[r2SCAN+rVV10] rhombohedral K4YNp3Se8 in R-3m: mean atoms-in-molecules (AIM) charge on K = 0.80 e, mean atoms-in-molecules (AIM) charge on Y = 1.97 e, mean atoms-in-molecules (AIM) charge on Np = 1.80 e, mean atoms-in-molecules (AIM) charge on Se = -1.32 e
[DFT-r2SCAN] Sc contact on Ge(110): interfacial energy σ = -3.04 J/m²
[spin-polarised G0W0@r2SCAN (with r2SCAN+U's spin-orbit coupling added)] monoclinic La2FeIrO6 in P2_1/c, start: r²SCAN: G0W0 quasiparticle band gap including spin-orbit coupling (r2SCAN starting point) = 1.43 eV, conduction band edge spin splitting (r2SCAN+G0W0 with SOC) = 0.00 eV, r2SCAN+G0W0+SOC separation between the conduction band edge and the lowest unoccupied d state = 0.00 eV
[r2SCAN+rVV10] hexagonal Cs2Te2 in P-62m: formation energy = -1.06 eV atom⁻¹